Simulation summary

Fm-3m rhodium(111)/Pnma barium carbonate (100) | r2SCAN+rVV10 | shortest interatomic distance across the interface: 2.27 Å | interface dipole potential: 1.45 eV
V2ReRu (space group P4/mmm) | r2SCAN | real part of the relative permittivity at 633 nm: 3.0 | ε″(633 nm): 34
Ta2Ti (space group P42/mnm, #136) | r2SCAN | titanium 3d density of states at the Fermi energy per eV per titanium atom: 1.00 | tantalum 5d density of states at the Fermi energy per eV per tantalum atom: 0.85
CrK2O4 (space group Pnma, #62) | r2SCAN0 | computed electronic band gap: 5.7 eV
C12H13CuN3O8 (space group P-1, #2) | HSE06 | max. abs. magnetic moment per Cu atom (within atomic spheres): 0.77 μB
Zn2Pt2Mg3 (space group C2/m, #12) | r2SCAN | Pt 5d orbital occupancy per atom: 9.4 | platinum 5d band centre (filled states only, Fermi level at zero): -3.42 eV | Zn 3d orbital occupancy per atom: 10 | zinc 3d band centre (filled states only, Fermi level at zero): -7.56 eV
Li2InAlF6 (space group Imm2) | r2SCAN | mean atoms-in-molecules (AIM) basin volume for Li: 3.0 Å3 | mean atoms-in-molecules (AIM) basin volume for In: 27.6 Å3 | mean atoms-in-molecules (AIM) basin volume for Al: 3.0 Å3 | mean atoms-in-molecules (AIM) basin volume for F: 15.2 Å3
AlBiSr3O6 (space group P21/c, #14) | r2SCAN shifted to the HSE06 gap | lowest photon energy with direct absorption coefficient α_dir ≥ 1 μm⁻¹: 4.03 eV | computed absorption onset relative to the band gap: 0.95 eV | lowest photon energy with direct absorption coefficient α_dir ≥ 10 μm⁻¹: 4.26 eV | direct optical absorption coefficient α at λ = 589 nm: 0.00 per μm | η_max of an ideal 0.5 μm thick solar cell (direct transitions only): 0.0 %
Ga4Ti8C3N (space group P-3m1, #164) | r2SCAN | mean atoms-in-molecules (AIM) basin volume for Ti: 9.7 Å3 | mean atoms-in-molecules (AIM) basin volume for Ga: 21.8 Å3 | mean atoms-in-molecules (AIM) basin volume for C: 12.9 Å3 | mean atoms-in-molecules (AIM) basin volume for N: 11.7 Å3
Ag2Tl2TeS4 (space group C2/m, #12) | r2SCAN | Vzz at the Tl nucleus: -6.18 ×10²¹ V/m² | asymmetry parameter of the electric field gradient at Tl: 0.34 | Vzz at the Ag nucleus: -2.56 ×10²¹ V/m² | asymmetry parameter of the electric field gradient at Ag: 0.57 | Vzz at the Te nucleus: 6.77 ×10²¹ V/m² | asymmetry parameter of the electric field gradient at Te: 0.66
Hg5S2Se3 (space group R3m, #160), in the Cd5S2Se3 lattice | M08-HX | computed lowest direct bandgap: 2.240 eV
BaP5 (space group P21/m, #11) | HSE06 | computed electronic band gap: 0.0 eV
Ga3Cr2Ti3O (space group P63/mcm, #193), double counting: fixed, bands: pbesol, kelvin: 600 | PBEsol+DMFT at 600 K with a fixed double counting | relative DMFT spectral weight of the magnetic ions at the poorer gap edge (taken as 0 for no gap or a gap set by a wide band): 0.00 %
WMg3N3 (space group Cmcm, #63), T = 600 K | r2SCAN | phonon frequency at which cumulative κ_lat reaches 50% of the total: 74 cm-1 | phonon frequency at which cumulative κ_lat reaches 90% of the total: 280 cm-1
Zn6HfSc5 (space group Cmmm, #65) | r2SCAN | magnitude of the spin contribution to the hafnium magnetic moment in the presence of SOC: 0.27 μB | total ms (with SOC): 1.17 μB per formula unit
Mg6In12Sn (space group R-3m) | r2SCAN | small-sphere absorption in water over the 400–700 nm range: 5.8 μm²/μm³ | small-sphere absorption in water over the 700–1350 nm range: 1.6 μm²/μm³
NiRhAs (space group P4/nmm), holes | HSE06+SOC | thermopower S with 1e+18 carriers/cm³ at 600 K: -11 μV/K | thermopower S with 1e+19 carriers/cm³ at 600 K: -11 μV/K | thermopower S with 1e+20 carriers/cm³ at 600 K: -11 μV/K | thermopower S with 1e+21 carriers/cm³ at 600 K: -12 μV/K
Be3ZnSe4 (space group P-43m, #215), vacant Zn site | r2SCAN with HSE06 band edges (remark: further charges may be stable) | emission bandwidth at 300 K for electron capture by a center of charge -1: 0.34 eV
Ca2Li2BrCl5 (space group P1, #1) | PBEsol | average high-frequency dielectric constant: 3.042 | mean long-wavelength refractive index: 1.744
Al4Ni3Cr14B14 (space group Cmmm, #65) | HSE06 | computed electronic band gap: 0.0 eV
TiBr2Cl (space group Amm2) | r2SCAN+rVV10 | computed lowest direct bandgap: 0.548 eV
Zn2CaTeO6 (space group R3, #146) | r2SCAN | r2SCAN band gap without spin-orbit coupling: 2.74 eV
gallium nitride–In0.0625Al0.8125Ga0.125N heterointerface on GaN(0001) | HSE06+SOC | barrier height for electrons going from GaN to In0.0625Al0.8125Ga0.125N: 0.777 eV | computed Eg(GaN): 3.223 eV | computed Eg(In0.0625Al0.8125Ga0.125N): 4.462 eV
Bi3O2S3 (space group I4/mmm, #139) | HSE06+SOC | intrinsic conductivity normalised by the relaxation time τ at 300 K: 0.0062 ×10¹⁸ per Ω m s | intrinsic conductivity normalised by the relaxation time τ at 600 K: 0.46 ×10¹⁸ per Ω m s | intrinsic conductivity normalised by the relaxation time τ at 900 K: 2.3 ×10¹⁸ per Ω m s